Computed values

When monoclinic Ba$_4$Ta$_2$S$_9$ (barium tantalum sulfide) in P2/c is calculated with DFT-r2SCAN, the volume of the conventional unit cell (Z = 2) is 836.1 Å³. When trigonal Ba$_3$ZrTi$_2$O$_9$ (barium zirconium titanium oxide) in P$\bar{3}$m1 is calculated with rigid-ion Morse (force field), the volume of the conventional unit cell (Z = 1) is 201.3 Å³ and the volume per atom is 13.42 Å³. We ran DFT-HSE06 on triclinic CaZn$_2$(PO$_4$)$_2$ in P$\bar{1}$ and found that its volume of the conventional unit cell is 336.2 Å³ and its number of formula units Z is 2. We ran EAM (force field) on B2 TiCo in Pm$\bar{3}$m and found that its volume of the conventional unit cell is 28.36 Å³, its number of formula units Z is 1 and its volume per atom is 14.18 Å³. We ran r²SCAN+rVV10 on hexagonal Pd$_2$SbTe in P$\bar{6}$m2 and found that its volume of the conventional unit cell (4 atoms) is 83.84 Å³ and its volume per atom is 20.96 Å³. When tetragonal Cu$_5$InGe (copper indium germanide) in P4/mmm is calculated with DFT-r2SCAN, the volume of the conventional unit cell (Z = 1) is 99.72 Å³ and the volume per atom is 14.25 Å³. When NaAlGe in P4/nmm is calculated with PET-MAD-S 1.6 (machine-learned potential), the volume of the conventional unit cell (Z = 2) is 125.7 Å³. When tetragonal Cs$_2$SCl$_4$Br$_2$ in I4/mmm is calculated with PET-OMat-S (machine-learned potential), the volume of the conventional unit cell is 613.8 Å³, the number of atoms in the cell is 18 and the volume per atom is 34.10 Å³. When monoclinic Sr$_2$ZnPBi in P2$_1$/m is calculated with SevenNet-0+D3(BJ) (machine-learned potential), the volume of the conventional unit cell is 302.9 Å³ and the number of formula units Z is 2. We ran PBE+U on orthorhombic Rb$_3$VSi$_2$O$_7$ in Cmcm and found that its volume of the conventional unit cell (52 atoms) is 769.6 Å³. We ran DFT (LDA) on trigonal TiMo$_2$Si$_2$C$_5$ in P3m1 and found that its volume of the conventional unit cell (10 atoms) is 114.3 Å³. We ran DFT-PBEsol on cubic TiFeCoSi (titanium iron cobalt silicide) in F$\bar{4}$3m and found that its volume of the conventional unit cell is 180.9 Å³, its number of atoms in the cell is 16 and its volume per atom is 11.30 Å³. We ran DFT-r2SCAN on tetragonal NaInF$_2$Cl$_2$ in P4/mmm and found that its volume of the conventional unit cell is 138.0 Å³ and its number of formula units Z is 1. We ran r²SCAN+rVV10 on orthorhombic W-Mo-Co compound W$_2$MoCo$_3$ in Pmm2 and found that its volume of the conventional unit cell (Z = 1) is 77.21 Å³ and its volume per atom is 12.87 Å³. When CaMgO2 in Pnma is calculated with DFT-r2SCAN, the volume of the conventional unit cell is 188.2 Å³, the number of atoms in the cell is 16 and the volume per atom is 11.76 Å³. When spinel CdFe$_2$O$_4$ is calculated with DFT-r2SCAN, the volume of the conventional unit cell (Z = 8) is 660.8 Å³.